DFT results

According to r2SCAN, K2Na2Gd4Nb2O13 (space group C2/c) has a per-atom electron population of the occupied Nb(4d) states of 2.6, an occupied Nb 4d band center relative to the valence band maximum of -3.51 eV, a per-atom electron population of the occupied O(2p) states of 4.9 and an occupied O 2p band center relative to the valence band maximum of -1.89 eV.
According to r2SCAN+U and HSE06, CaMn(SeO4)2 (space group I-4m2) has a single-crystal elastic constant C11 of 133 GPa, a single-crystal elastic constant C12 of 25.7 GPa, a single-crystal elastic constant C13 of 62.2 GPa, a single-crystal elastic constant C33 of 215 GPa, a single-crystal elastic constant C44 of 39.4 GPa and a single-crystal elastic constant C66 of 11.1 GPa.
According to r2SCANh, CsRb3Hf4Ge3O16 (space group P1) (remark: without LO-TO splitting) has a maximum zone-center phonon frequency (no LO-TO splitting) of 861 cm^-1.
According to r2SCAN+rVV10, KAgBaCl4 (space group P21/m) has a ΔE_hull of 77 meV per atom, an atomization energy per atom of 3.72 eV atom⁻¹ and a ρ_calc of 3.52 g/cm3.
At the r2SCAN level, UNpZr2N4 (space group P2/m) shows a spontaneous magnetization of 0.58 T and a spin polarisation P(EF) of 22 %.
According to r2SCAN+rVV10 shifted to the HSE06 gap, Ba2BN2Br (space group R-3m) has a RI at 589 nm (polarization ⊥ c) of 1.91 and a nc(589 nm) of 2.00.
According to r2SCAN, Sr3Mn2N4 (space group Pnna) has a K0 of 88 GPa.
At the MS1 level, LiPd2Si (space group Fm-3m) shows a volume of 13 Å^3/atom.